Calculated properties

* rock-salt TiN: linear response in LDA highest Stoner factor 0.40